When ordered Si0.25Ge0.75O2 (P-4m2) is calculated with rigid-ion Morse (force field), the cell volume V is 237.8 Å³ and the number of atoms in the cell is 12. When YBiO2F2 (P-4m2) is calculated with PBEsol, the unit cell volume is 83.15 Å³ and the number of atoms in the cell is 6.